First-principles data

copper pyrovanadate (Cu2V2O7) in C2/c, no. 15 by r²SCAN shifted to the HSE06 gap => onset of direct absorption at 1 per μm 3.07 eV, theoretical onset above band gap 0.31 eV, onset of direct absorption at 10 per μm 3.19 eV, direct absorption at 589 nm 0.00 per μm, efficiency of an ideal solar cell 0.5 μm thick by direct absorption 3.3 %
C9H12BNO4 in P21 by r²SCAN+rVV10 shifted to the HSE06 gap => onset of direct absorption at 1 per μm 4.83 eV, theoretical onset above band gap 0.08 eV, onset of direct absorption at 10 per μm 4.99 eV, direct absorption at 589 nm 0.00 per μm, efficiency of an ideal solar cell 0.5 μm thick by direct absorption 0.0 %
NaHg2F5 in Cmcm by r²SCAN shifted to the HSE06 gap => onset of direct absorption at 1 per μm 4.22 eV, theoretical onset above band gap 1.01 eV, onset of direct absorption at 10 per μm 5.01 eV, direct absorption at 589 nm 0.00 per μm, efficiency of an ideal solar cell 0.5 μm thick by direct absorption 0.2 %
Ho(C2O4)F·4H2O in C2/c by r²SCAN+rVV10 shifted to the HSE06 gap (remark: 4f levels left out) => onset of direct absorption at 1 per μm 5.80 eV, theoretical onset above band gap 0.10 eV, onset of direct absorption at 10 per μm 6.54 eV, direct absorption at 589 nm 0.00 per μm, efficiency of an ideal solar cell 0.5 μm thick by direct absorption 0.0 %
Ho2OSeF2 in P63/m, no. 176 by r²SCAN shifted to the HSE06 gap (remark: 4f levels left out) => onset of direct absorption at 1 per μm 4.19 eV, theoretical onset above band gap 0.32 eV, onset of direct absorption at 10 per μm 4.36 eV, direct absorption at 589 nm 0.00 per μm, efficiency of an ideal solar cell 0.5 μm thick by direct absorption 0.0 %
FrCeZnSe3 in Cmcm by r²SCAN+rVV10 shifted to the HSE06 gap => onset of direct absorption at 1 per μm 3.12 eV, theoretical onset above band gap 0.08 eV, onset of direct absorption at 10 per μm 4.85 eV, direct absorption at 589 nm 0.00 per μm, efficiency of an ideal solar cell 0.5 μm thick by direct absorption 1.6 %
SrBi2O(BO3)2 in P63/m, no. 176 by r²SCAN shifted to the HSE06 gap with spin–orbit coupling => onset of direct absorption at 1 per μm 3.41 eV, theoretical onset above band gap 0.02 eV, onset of direct absorption at 10 per μm 3.49 eV, direct absorption at 589 nm 0.00 per μm, efficiency of an ideal solar cell 0.5 μm thick by direct absorption 1.6 %
K2TiO2Se in C2/c, no. 15 by r²SCAN shifted to the HSE06 gap => onset of direct absorption at 1 per μm 3.67 eV, theoretical onset above band gap 0.36 eV, onset of direct absorption at 10 per μm 3.83 eV, direct absorption at 589 nm 0.00 per μm, efficiency of an ideal solar cell 0.5 μm thick by direct absorption 0.7 %
GaCl4 in C2/m, no. 12 by r²SCAN+rVV10 shifted to the HSE06 gap => onset of direct absorption at 1 per μm 4.81 eV, theoretical onset above band gap 0.37 eV, onset of direct absorption at 10 per μm 5.73 eV, direct absorption at 589 nm 0.00 per μm, efficiency of an ideal solar cell 0.5 μm thick by direct absorption 0.0 %
C10H10BrNS in P-1, no. 2 by r²SCAN+rVV10 shifted to the HSE06 gap => onset of direct absorption at 1 per μm 3.49 eV, theoretical onset above band gap 0.02 eV, onset of direct absorption at 10 per μm 3.71 eV, direct absorption at 589 nm 0.00 per μm, efficiency of an ideal solar cell 0.5 μm thick by direct absorption 1.3 %
C6H22Cl7N4Rh in C2/c, no. 15 by r²SCAN+rVV10 shifted to the HSE06 gap => onset of direct absorption at 1 per μm 3.89 eV, theoretical onset above band gap 0.27 eV, onset of direct absorption at 10 per μm 4.89 eV, direct absorption at 589 nm 0.00 per μm, efficiency of an ideal solar cell 0.5 μm thick by direct absorption 0.2 %
RbKAs2O6 in C2/c by r²SCAN shifted to the HSE06 gap => onset of direct absorption at 1 per μm 5.64 eV, theoretical onset above band gap 0.34 eV, onset of direct absorption at 10 per μm 6.29 eV, direct absorption at 589 nm 0.00 per μm, efficiency of an ideal solar cell 0.5 μm thick by direct absorption 0.0 %
lanthanum disilicate (La2Si2O7) in P1, no. 1 by r²SCAN shifted to the HSE06 gap => onset of direct absorption at 1 per μm 6.36 eV, theoretical onset above band gap 0.20 eV, onset of direct absorption at 10 per μm 6.85 eV, direct absorption at 589 nm 0.00 per μm, efficiency of an ideal solar cell 0.5 μm thick by direct absorption 0.0 %
As2O3 in P21 by r²SCAN+rVV10 shifted to the HSE06 gap => onset of direct absorption at 1 per μm 4.44 eV, theoretical onset above band gap 0.14 eV, onset of direct absorption at 10 per μm 5.08 eV, direct absorption at 589 nm 0.00 per μm, efficiency of an ideal solar cell 0.5 μm thick by direct absorption 0.0 %
C20H22Br2I2N8O4S2 in P-1, no. 2 by r²SCAN+rVV10 shifted to the HSE06 gap => onset of direct absorption at 1 per μm 3.19 eV, theoretical onset above band gap 0.03 eV, direct absorption at 589 nm 0.00 per μm, efficiency of an ideal solar cell 0.5 μm thick by direct absorption 2.5 %
YBiV2O8 in I-4m2, no. 119 by r²SCAN shifted to the HSE06 gap => onset of direct absorption at 1 per μm 4.39 eV, theoretical onset above band gap 0.33 eV, onset of direct absorption at 10 per μm 4.41 eV, direct absorption at 589 nm 0.00 per μm, efficiency of an ideal solar cell 0.5 μm thick by direct absorption 0.0 %
BiAlTeO6 in P-31c by r²SCAN shifted to the HSE06 gap => onset of direct absorption at 1 per μm 4.07 eV, theoretical onset above band gap 0.30 eV, onset of direct absorption at 10 per μm 4.50 eV, direct absorption at 589 nm 0.00 per μm, efficiency of an ideal solar cell 0.5 μm thick by direct absorption 0.0 %
K3PuSi2O7 in Cmcm by r²SCAN shifted to the HSE06 gap => onset of direct absorption at 1 per μm 3.18 eV, theoretical onset above band gap 0.37 eV, onset of direct absorption at 10 per μm 5.41 eV, direct absorption at 589 nm 0.00 per μm, efficiency of an ideal solar cell 0.5 μm thick by direct absorption 1.7 %
Nd3NbO7 in Cmcm by r²SCAN shifted to the HSE06 gap (remark: 4f levels left out) => onset of direct absorption at 1 per μm 4.64 eV, theoretical onset above band gap 0.36 eV, onset of direct absorption at 10 per μm 4.97 eV, direct absorption at 589 nm 0.00 per μm, efficiency of an ideal solar cell 0.5 μm thick by direct absorption 0.0 %
C9H17NO4 in P21, no. 4 by r²SCAN+rVV10 shifted to the HSE06 gap => onset of direct absorption at 1 per μm 7.04 eV, theoretical onset above band gap 0.24 eV, onset of direct absorption at 10 per μm 7.25 eV, direct absorption at 589 nm 0.00 per μm, efficiency of an ideal solar cell 0.5 μm thick by direct absorption 0.0 %
Fr3KF4 in Cmmm, no. 65 by r²SCAN shifted to the HSE06 gap with spin–orbit coupling => onset of direct absorption at 1 per μm 6.31 eV, theoretical onset above band gap 0.39 eV, onset of direct absorption at 10 per μm 7.62 eV, direct absorption at 589 nm 0.00 per μm, efficiency of an ideal solar cell 0.5 μm thick by direct absorption 0.0 %
TlH3F4 in R-3c by r²SCAN shifted to the HSE06 gap with spin–orbit coupling => onset of direct absorption at 1 per μm 6.38 eV, theoretical onset above band gap 0.41 eV, onset of direct absorption at 10 per μm 6.43 eV, direct absorption at 589 nm 0.00 per μm, efficiency of an ideal solar cell 0.5 μm thick by direct absorption 0.0 %
Ga4SiO8 in C2/m, no. 12 by r²SCAN shifted to the HSE06 gap => onset of direct absorption at 1 per μm 5.33 eV, theoretical onset above band gap 0.73 eV, onset of direct absorption at 10 per μm 5.89 eV, direct absorption at 589 nm 0.00 per μm, efficiency of an ideal solar cell 0.5 μm thick by direct absorption 0.0 %
Sr2P2Se6 in P21/c, no. 14 by r²SCAN+rVV10 shifted to the HSE06 gap => onset of direct absorption at 1 per μm 3.35 eV, theoretical onset above band gap 0.17 eV, onset of direct absorption at 10 per μm 3.51 eV, direct absorption at 589 nm 0.00 per μm, efficiency of an ideal solar cell 0.5 μm thick by direct absorption 2.2 %